Ag3MnO4 (space group C2/c) by r²SCAN+U => total magnetic moment per atom 0.25 μB per atom
hexagonal Mg2 N1 Sb1 (space group P6$_3$/mmc, #194) by hybrid DFT (HSE06) => calculated electronic band gap 0.00 eV
hexagonal Hf1 S3 Sc1 (space group P$\bar{6}$c2, #188) by DFT (r2SCAN) => N(E$_F$) with SOC 0.21 per eV per atom, E$_{coh}$ (SOC) 5.68 eV/atom
orthorhombic Ag1 F6 Na1 Si1 (space group P2$_1$2$_1$2, #18) by DFT (r2SCAN) => crystallographic density D$_x$ 3.71 g/cm³, energy relative to the most stable decomposition products 9 meV/atom, crystal binding energy relative to isolated atoms 4.44 eV/atom
Tl2Fe(SeO3)2 (space group C2/m) by hybrid DFT (HSE06) => calculated smallest direct band-gap energy E$_g$,dir 1.78 eV, bandgap calculated with spin–orbit coupling (SOC) 1.56 eV
rhombohedral Ag2 As1 Cl6 K1 (space group R3, #146) by hybrid DFT (HSE06) => calculated smallest direct band-gap energy E$_g$,dir 3.96 eV, bandgap calculated with spin–orbit coupling (SOC) 3.88 eV
rhombohedral Ge1 Si2 (space group R$\bar{3}$, #148), temperature: 600, bands: hse06, doping: 21 by r²SCAN's bands fitted to HSE06's (with spin-orbit coupling) => HSE06+SOC band gap of the bands used (negative for band overlap) 0.89 eV
hexagonal Co3 Mg2 O8 (space group P6$_3$mc, #186) by r²SCAN+U => ratio of bulk modulus to shear modulus 2.31, v$_l$ 7.52 km/s, transverse acoustic velocity 3.94 km/s, Debye-averaged speed of sound 4.41 km/s, Debye temperature 613 K, minimum lattice contribution to the thermal conductivity 1.9 W/(m·K)
rhombohedral Lu4 S1 (space group R$\bar{3}$m, #166) by DFT (r2SCAN) => lowest Γ-point phonon frequency excluding acoustic modes (imaginary reported as negative) 44.98 1/cm
orthorhombic Au2 Ca1 In2 (space group Pnma, #62) by DFT (r2SCAN) => ρλ along the worst axis 28.2 ×10⁻¹⁶ Ω m²
tetragonal Al1 Sb3 Zr2 (space group P$\bar{4}$m2, #115) by DFT-PBEsol => product of resistivity and electron mean free path in the ab plane 15.93 10⁻¹⁶ Ω m², ρλ along the c-axis 126.2 10⁻¹⁶ Ω m², Poisson's ratio ν$_H$ in the Hill approximation 0.220, polycrystalline longitudinal elastic wave velocity v$_l$ 5.180 km/s, transverse elastic wave velocity in the polycrystal 3.104 km/s, Debye temperature from elastic wave velocities 364.8 K
monoclinic Ba2 Bi2 O2 Se3 (space group C2/m, #12), p-type transport by HSE06+SOC => Seebeck coefficient S at T = 900 K and doping concentration 1e+18 cm⁻³ 658 μV/K, Seebeck coefficient S at T = 900 K and doping concentration 1e+19 cm⁻³ 461 μV/K, Seebeck coefficient S at T = 900 K and doping concentration 1e+20 cm⁻³ 268 μV/K, Seebeck coefficient S at T = 900 K and doping concentration 1e+21 cm⁻³ 100 μV/K
orthorhombic Mn1 Ni1 P2 (space group Pmc2$_1$, #26) by DFT (r2SCAN) => absolute value of eQV_zz/h at the nickel nucleus 4.43 MHz, frequency of the uppermost Ni NQR line 2.27 MHz
hexagonal Al1 O3 Rh1 (space group P6$_3$/mmc, #194) by DFT (r2SCAN) => total magnetic moment per atom 0.00 μB per atom
LaHfO2N (space group I212121) by DFT (r2SCAN) => V$_{zz}$(La) 12.7 ×10²¹ V/m², quadrupole asymmetry parameter for lanthanum 0.92, absolute value of eQV_zz/h at the lanthanum nucleus 63.1 MHz, frequency of the uppermost La NQR line 12.3 MHz, V$_{zz}$(Hf) -12.8 ×10²¹ V/m², quadrupole asymmetry parameter for hafnium 0.76
rhombohedral Al1 As3 Bi1 In3 (space group R3m, #160) by DFT (r2SCAN) => E$_{form}$ -0.28 eV/atom